Ba<sub>2</sub>Ca<sub>2</sub>SbAsO in I4mm; r2SCAN+rVV10 and r2SCAN (remark: signs depend on the cell's orientation); e<sub>15</sub> component of the piezoelectric stress tensor: 0.00 C m⁻²; e<sub>31</sub> component of the piezoelectric stress tensor: -0.17 C m⁻²; e<sub>33</sub> component of the piezoelectric stress tensor: 0.33 C m⁻²
AlCrSbO6 in P42nm; r2SCAN+U and HSE06 (remark: signs depend on the cell's orientation); e<sub>15</sub> component of the piezoelectric stress tensor: 0.07 C m⁻²; e<sub>31</sub> component of the piezoelectric stress tensor: -0.03 C m⁻²; e<sub>33</sub> component of the piezoelectric stress tensor: 0.10 C m⁻²
MgZn2O3 in Cc; r²SCAN (remark: signs depend on the cell's orientation); e<sub>11</sub> component of the piezoelectric stress tensor: 0.66 C m⁻²; e<sub>12</sub> component of the piezoelectric stress tensor: -0.65 C m⁻²; e<sub>13</sub> component of the piezoelectric stress tensor: 0.01 C m⁻²; e<sub>15</sub> component of the piezoelectric stress tensor: 0.46 C m⁻²; e<sub>24</sub> component of the piezoelectric stress tensor: 0.47 C m⁻²; e<sub>26</sub> component of the piezoelectric stress tensor: -0.66 C m⁻²
Ca4ZnO5 in I4; r²SCAN (remark: signs depend on the cell's orientation); e<sub>14</sub> component of the piezoelectric stress tensor: 0.05 C m⁻²; e<sub>15</sub> component of the piezoelectric stress tensor: -0.12 C m⁻²; e<sub>31</sub> component of the piezoelectric stress tensor: -0.03 C m⁻²; e<sub>33</sub> component of the piezoelectric stress tensor: -1.26 C m⁻²
FeIn2TeSe3 in P1; r2SCAN+rVV10 and PBEsol+U (remark: signs depend on the cell's orientation); e<sub>11</sub> component of the piezoelectric stress tensor: 0.00 C m⁻²; e<sub>12</sub> component of the piezoelectric stress tensor: 0.01 C m⁻²; e<sub>13</sub> component of the piezoelectric stress tensor: -0.02 C m⁻²; e<sub>14</sub> component of the piezoelectric stress tensor: 0.11 C m⁻²; e<sub>15</sub> component of the piezoelectric stress tensor: -0.05 C m⁻²; e<sub>16</sub> component of the piezoelectric stress tensor: 0.00 C m⁻²
Ag3In2GaSe6 in C2; r2SCAN+rVV10 and r2SCAN (remark: signs depend on the cell's orientation); e<sub>34</sub> component of the piezoelectric stress tensor: 0.33 C m⁻²; e<sub>36</sub> component of the piezoelectric stress tensor: 0.00 C m⁻²
BeGeAsP in Cc; r²SCAN (remark: signs depend on the cell's orientation); e<sub>11</sub> component of the piezoelectric stress tensor: -0.05 C m⁻²; e<sub>12</sub> component of the piezoelectric stress tensor: -0.04 C m⁻²; e<sub>13</sub> component of the piezoelectric stress tensor: -0.05 C m⁻²; e<sub>15</sub> component of the piezoelectric stress tensor: 0.15 C m⁻²; e<sub>24</sub> component of the piezoelectric stress tensor: -0.14 C m⁻²; e<sub>26</sub> component of the piezoelectric stress tensor: 0.02 C m⁻²
CdC7H2O6·3H2O in P1; r²SCAN (remark: signs depend on the cell's orientation); e<sub>21</sub> component of the piezoelectric stress tensor: 0.06 C m⁻²; e<sub>22</sub> component of the piezoelectric stress tensor: 0.09 C m⁻²; e<sub>23</sub> component of the piezoelectric stress tensor: -0.07 C m⁻²; e<sub>24</sub> component of the piezoelectric stress tensor: 0.04 C m⁻²; e<sub>25</sub> component of the piezoelectric stress tensor: -0.03 C m⁻²; e<sub>26</sub> component of the piezoelectric stress tensor: -0.01 C m⁻²
LaMgON in Pca21; r²SCAN (remark: signs depend on the cell's orientation); e<sub>15</sub> component of the piezoelectric stress tensor: -0.33 C m⁻²; e<sub>24</sub> component of the piezoelectric stress tensor: -0.43 C m⁻²; e<sub>31</sub> component of the piezoelectric stress tensor: -0.82 C m⁻²; e<sub>32</sub> component of the piezoelectric stress tensor: -0.85 C m⁻²; e<sub>33</sub> component of the piezoelectric stress tensor: 2.18 C m⁻²
HfNiGe in F-43m; r²SCAN (remark: signs depend on the cell's orientation); e<sub>14</sub> component of the piezoelectric stress tensor: 0.53 C m⁻²
Zn<sub>2</sub>MnTaO<sub>6</sub> in P1; r2SCAN+U and HSE06 (remark: signs depend on the cell's orientation); e<sub>21</sub> component of the piezoelectric stress tensor: -0.40 C m⁻²; e<sub>22</sub> component of the piezoelectric stress tensor: 0.06 C m⁻²; e<sub>23</sub> component of the piezoelectric stress tensor: 0.23 C m⁻²; e<sub>24</sub> component of the piezoelectric stress tensor: 0.07 C m⁻²; e<sub>25</sub> component of the piezoelectric stress tensor: -0.24 C m⁻²; e<sub>26</sub> component of the piezoelectric stress tensor: -0.14 C m⁻²